{"formula": "RuNi", "sg": "R-3m", "xc": "GGA-PBE", "cell volume (hexagonal axes, 6 atoms) [Å³]": 75.03}
{"formula": "Mg2NiLi", "sg": "Fm-3m", "xc": "LDA", "volume of the unit cell (Z = 4) [Å³]": 236.7, "volume per atom [Å³]": 14.79}
{"formula": "CoFeY2Ge2C", "sg": "Cm", "xc": "r²SCAN", "cell volume V (Z = 2) [Å³]": 227.6}
{"formula": "GdIn11Ge6Te36", "sg": "P1", "xc": "r2SCAN+rVV10", "unit-cell volume (54 atoms) [Å³]": 2020, "volume per atom [Å³]": 37.41}
{"formula": "PtCoAl", "sg": "P63/mmc", "xc": "MACE-MPA-0 (machine-learned potential)", "unit cell volume [Å³]": 80.13, "number of atoms in the cell": 6}
{"formula": "In6Cu2O5Br5", "sg": "Cmcm", "xc": "r²SCAN", "cell volume V [Å³]": 1629, "number of formula units Z": 4, "volume per atom [Å³]": 22.63}
{"formula": "rocksalt yttrium monoarsenide", "xc": "RPBE", "unit cell volume (Z = 4) [Å³]": 202.3, "volume per atom [Å³]": 25.28}
{"formula": "Ni4AgSb", "sg": "C2/m", "xc": "r2SCAN+rVV10", "volume of the unit cell (12 atoms) [Å³]": 154.2}
{"formula": "SnTi2O6", "sg": "P-31m", "xc": "GGA-PBEsol", "unit cell volume (9 atoms) [Å³]": 96.52}
{"formula": "magnesium metasilicate", "sg": "C2/m", "xc": "revPBE+D3(BJ)", "volume of the unit cell [Å³]": 202.1, "number of formula units Z": 4}
{"formula": "NbZn2", "sg": "Fd-3m", "xc": "r²SCAN", "unit cell volume (Z = 8) [Å³]": 353.3}
{"formula": "Sn2Mn2Y3", "sg": "Pbcm", "xc": "GGA-PBE", "cell volume V [Å³]": 664.4, "number of atoms in the cell": 28}
{"formula": "hexagonal trisodium bismuthide", "sg": "P6_3/mmc", "xc": "r²SCAN", "unit-cell volume [Å³]": 245.9, "number of formula units Z": 2, "volume per atom [Å³]": 30.74}
{"formula": "GaAuLa4", "sg": "P4/mmm", "xc": "r²SCAN", "unit-cell volume (6 atoms) [Å³]": 177.5}
{"formula": "RbLuO2", "sg": "R-3m", "xc": "HSE", "cell volume (hexagonal axes, Z = 3) [Å³]": 196.4}
{"formula": "Cd2MgLi3As3", "sg": "I-4m2", "xc": "r2SCAN+rVV10", "unit-cell volume (18 atoms) [Å³]": 360.2}